First-principles data

1. hexagonal lithium borohydride [P63mc]: DFT (r2SCAN) refractive indices for light polarised (across c) 1.546, refractive indices for light polarised (along c) 1.513
2. KB5O6(OH)4·2H2O [Aea2]: DFT (r2SCAN) refractive indices for light polarised (along a) 1.503, refractive indices for light polarised (along b) 1.453, refractive indices for light polarised (along c) 1.442; vs measured: refractive index 1.436 (santite, at 589 nm, single value given for orthorhombic crystal)